First-principles data

crystal  symmetry  method  result
SrMnIn4  Cmcm  r2SCAN + spin-orbit coupling  MAE per unit volume 0.067 MJ/m³; magnetic anisotropy ΔE 0.064 meV per magnetic atom; μ₀M_spin 0.28 T
hexagonal Ga2Ru3Y  P6/mmm  r2SCAN + spin-orbit coupling  MAE per unit volume 2.44 MJ/m³; magnetic anisotropy ΔE 0.52 meV per magnetic atom; magnetocrystalline anisotropy field μ₀H_A 22 T; hardness parameter κ 6.39; theoretical limit of the magnetic energy product (BH)_max 15 kJ/m³; μ₀M_spin 0.27 T
cubic IrRh6Fe  Fm-3m  r2SCAN + spin-orbit coupling  MAE per unit volume -0.90 MJ/m³; magnetic anisotropy ΔE -0.61 meV per magnetic atom
tetragonal MnSr2SbO6  I4/m  r2SCAN + spin-orbit coupling  MAE per unit volume 0.88 MJ/m³; magnetic anisotropy ΔE 0.69 meV per magnetic atom; magnetocrystalline anisotropy field μ₀H_A 5.9 T; hardness parameter κ 2.82; theoretical limit of the magnetic energy product (BH)_max 28 kJ/m³; μ₀M_spin 0.37 T